First-principles data

## MgY₂Rh₂ in #71
r²SCAN results
cell volume: 208.1 Å³
number of formula units Z: 2

## GaAl₃Sb₃As in #160
LAK results
cell volume (hexagonal axes): 693.8 Å³
number of atoms in the cell: 24

## SnZn₃O₄ in #156
MACE-MPA-0 (machine-learned potential) results
cell volume (Z = 1): 110.6 Å³

## A15 Nb₃Au
r²SCAN results
cell volume: 141.8 Å³
number of formula units Z: 2

## GeSi₅C₆ in #156
PET-OMat-S (machine-learned potential) results
cell volume: 129.1 Å³
number of formula units Z: 1
volume per atom: 10.76 Å³

## BaLaCuO4 in I4mm
PBEsol results
cell volume: 191.4 Å³
number of formula units Z: 2
volume per atom: 13.67 Å³

## Co2HfSi2 in I4/mmm
PBE results
cell volume: 133.1 Å³
number of formula units Z: 2

## CaLa2GeO6 in R-3
PBEsol results
cell volume (hexagonal axes): 389.8 Å³
number of formula units Z: 3

## FePtMn₂ in #216
PBEsol results
cell volume: 201.9 Å³
number of formula units Z: 4
volume per atom: 12.62 Å³

## Y₅Sc₂B₁₃ in #6
PBE results
cell volume (Z = 1): 243.8 Å³

## LiMnSn₂F₁₁ in #12
PBE+U results
cell volume: 424.8 Å³
number of atoms in the cell: 30

## Ba2RhBi6 in P-3m1
r²SCAN+rVV10 results
cell volume (Z = 1): 282.8 Å³
volume per atom: 31.42 Å³